{"formula": "Ti3W", "sg": "Immm", "xc": "vdW-DF-C09", "volume of the unit cell (8 atoms) [Å³]": 130.2}
{"formula": "Ti2SiSb3", "sg": "P-4m2", "xc": "DFT (r2SCAN)", "conventional cell volume (Z = 1) [Å³]": 119.0}
{"formula": "Hf3NbN4", "sg": "Pmm2", "xc": "DFT (r2SCAN)", "unit cell volume [Å³]": 93.11, "number of atoms in the cell": 8}
{"formula": "Ta2Ru4ZnSn", "sg": "Fd-3m", "xc": "hybrid DFT (HSE06)", "cell volume V [Å³]": 1926, "number of formula units Z": 16, "volume per atom [Å³]": 15.05}
{"formula": "Ba2RhPtSn4", "sg": "Amm2", "xc": "DFT (r2SCAN)", "volume of the conventional unit cell (Z = 2) [Å³]": 434.9}
{"formula": "hexagonal YAlO3", "sg": "P63/mmc", "xc": "TPSS", "unit cell volume (Z = 2) [Å³]": 118.8}
{"formula": "InAuSb2", "sg": "P3m1", "xc": "PET-OMat-S (machine-learned potential)", "volume of the conventional unit cell (4 atoms) [Å³]": 132.3}
{"formula": "Cd7Fe23O40", "sg": "P1", "xc": "r2SCAN+U", "cell volume V (70 atoms) [Å³]": 811.3, "volume per atom [Å³]": 11.59}
{"formula": "tetragonal SrCuO2", "xc": "DFT (PBEsol)", "unit-cell volume (Z = 1) [Å³]": 52.05, "volume per atom [Å³]": 13.01}
{"formula": "BaMg2Ag4Ge2", "sg": "P4/mmm", "xc": "DFT (PBEsol)", "unit cell volume (9 atoms) [Å³]": 182.2}
{"formula": "Li2Cu2Mg2PH4Cl9", "sg": "P1", "xc": "DFT (r2SCAN)", "unit cell volume (Z = 1) [Å³]": 402.6, "volume per atom [Å³]": 20.13}
{"formula": "HfTa2C2", "sg": "R-3m", "xc": "DFT (r2SCAN)", "volume of the unit cell (hexagonal axes, 15 atoms) [Å³]": 198.9}
{"formula": "wurtzite aluminum antimonide", "xc": "DFT (r2SCAN)", "unit cell volume (4 atoms) [Å³]": 117.8}
{"formula": "SrSnN2", "sg": "P4/nmm", "xc": "DFT (r2SCAN)", "volume of the conventional unit cell (Z = 2) [Å³]": 133.0}
{"formula": "Ti2Au2NiCuZn2", "sg": "P-4m2", "xc": "vdW-DF3-opt1", "cell volume V (Z = 1) [Å³]": 115.0}
{"formula": "ZrWS4", "sg": "P-6m2", "xc": "BEEF-vdW", "unit cell volume [Å³]": 129.4, "number of formula units Z": 1}